With DFT (r2SCAN), we obtain for tetragonal CrPd<sub>9</sub>Bi<sub>2</sub> (P4/mmm) a largest local spin moment inside an integration sphere of 3.52 μB. With r²SCAN+U, we obtain for trigonal CoTiTeO<sub>6</sub> (P-31c) a largest local spin moment inside an integration sphere of 2.68 μB, a mean spin splitting ⟨ΔE<sub>s</sub>⟩ of the filled bands (topmost 1 eV) of 0.023 eV, a mean spin-splitting energy over the first 1 eV of the unoccupied bands of 0.007 eV and an energy difference E<sub>non</sub>-AM − E<sub>AM</sub> between the most stable non-altermagnetic and altermagnetic orders of 1.7 meV per magnetic atom.